Simulation summary

Calculations on zinc-blende ZnSe in F-43m with r²SCAN+D3(BJ) yield a cell volume (8 atoms) of 178.9 Å³.
Calculations on hcp Ag in P63/mmc with EAM (force field) yield a unit-cell volume of 34.00 Å³ and a number of atoms in the cell of 2.
With r2SCAN, we obtain for Sr3Sc2O5Te in P4/mmm a unit cell volume of 190.5 Å³ and a number of formula units Z of 1.
Calculations on HgZnSnSe₄ in I4̄ with PBEsol yield a unit cell volume (Z = 2) of 374.9 Å³ and a volume per atom of 26.78 Å³.
Calculations on W₂MoReTe₈ in Pm with rev-vdW-DF2 yield a cell volume V (12 atoms) of 321.5 Å³.
With SevenNet-l3i5 (machine-learned potential), we obtain for Na₂PdBr₃Cl in Amm2 a unit cell volume of 396.5 Å³, a number of atoms in the cell of 14 and a volume per atom of 28.32 Å³.
Calculations on Ba2Cd2Au4LiZn in C222 with r2SCAN yield a unit cell volume (Z = 2) of 492.9 Å³.
With PBEsol, we obtain for Ag2SbTe2Se in Cmc21 a volume of the conventional unit cell (Z = 4) of 689.6 Å³.
Calculations on Ho₄Ni₂InGe₄ in C2/m with r2SCAN yield a unit cell volume (Z = 2) of 426.4 Å³ and a volume per atom of 19.38 Å³.
With r²SCAN+rVV10, we obtain for PdZrF₈ in Cccm a volume of the conventional unit cell of 1226 Å³, a number of atoms in the cell of 80 and a volume per atom of 15.33 Å³.
With r2SCAN, we obtain for PbTiAs₂O₈ in C2/m a unit cell volume of 337.2 Å³ and a number of atoms in the cell of 24.
Calculations on BNH₅I in Cmc2₁ with SevenNet-l3i5+D3(BJ) (machine-learned potential) yield a unit cell volume of 386.6 Å³, a number of atoms in the cell of 32 and a volume per atom of 12.08 Å³.